Computed values

Compound	Symmetry	Method	Result
rhombohedral Au6Pd	R-3m	r²SCAN	states at the Fermi level per eV per atom of its element (Pd 4d) 0.34; states at the Fermi level per eV per atom of its element (Au 5d) 0.080
YPt6Ga4	P-6m2	r²SCAN	states at the Fermi level per eV per atom of its element (Y 4d) 0.68; states at the Fermi level per eV per atom of its element (Pt 5d) 0.35; states at the Fermi level per eV per atom of its element (Ga 4s) 0.066; states at the Fermi level per eV per atom of its element (Ga 4p) 0.32
hexagonal CoSe2Zr6	P-62m	r²SCAN	states at the Fermi level per eV per atom of its element (Zr 4d) 0.61; states at the Fermi level per eV per atom of its element (Co 3d) 0.61; states at the Fermi level per eV per atom of its element (Se 4p) 0.042
LaSc2Pt2	I4/mmm	r²SCAN	states at the Fermi level per eV per atom of its element (La 5d) 2.20; states at the Fermi level per eV per atom of its element (La 4f) 0.15; states at the Fermi level per eV per atom of its element (Sc 3d) 1.25; states at the Fermi level per eV per atom of its element (Pt 5d) 0.16
Ca2Zn3AlGe4	P-4m2	r²SCAN	states at the Fermi level per eV per atom of its element (Ca 3d) 0.12; states at the Fermi level per eV per atom of its element (Zn 3d) 0.007; states at the Fermi level per eV per atom of its element (Al 3p) 0.13; states at the Fermi level per eV per atom of its element (Ge 4s) 0.044; states at the Fermi level per eV per atom of its element (Ge 4p) 0.16
tetragonal AuNbRhZn	P4mm	r²SCAN	states at the Fermi level per eV per atom of its element (Nb 4d) 0.93; states at the Fermi level per eV per atom of its element (Rh 4d) 0.25; states at the Fermi level per eV per atom of its element (Au 5d) 0.094; states at the Fermi level per eV per atom of its element (Zn 3d) 0.008
cubic CrTa2W	Fm-3m	r²SCAN	states at the Fermi level per eV per atom of its element (Ta 5d) 0.59; states at the Fermi level per eV per atom of its element (W 5d) 0.52; states at the Fermi level per eV per atom of its element (Cr 3d) 1.31
orthorhombic BiInPd	Cmcm	r2SCAN+rVV10	states at the Fermi level per eV per atom of its element (Pd 4d) 0.20; states at the Fermi level per eV per atom of its element (In 5s) 0.061; states at the Fermi level per eV per atom of its element (In 5p) 0.27; states at the Fermi level per eV per atom of its element (Bi 6s) 0.025; states at the Fermi level per eV per atom of its element (Bi 6p) 0.53